First-principles data

We ran r²SCAN+rVV10 on orthorhombic CuSbSe3 in #36 and found that its average atomic basin volume of copper from Bader analysis is 14.6 Å^3, its average atomic basin volume of antimony from Bader analysis is 20.3 Å^3 and its average atomic basin volume of selenium from Bader analysis is 28.4 Å^3.
We ran DFT-r2SCAN on ScAgIn in P-6m2 and found that its DOS(EF) is 0.59 per eV per atom.
We ran DFT-r2SCAN on orthorhombic Sr3Al2Sn3 in #63 and found that its V/N is 29.7 Å³ per atom.
When Cs4AgAu3 in Pmm2 is calculated with DFT-r2SCAN, the mean Bader effective charge QB of Cs is 0.72 e, the mean Bader effective charge QB of Ag is -0.53 e and the mean Bader effective charge QB of Au is -0.78 e.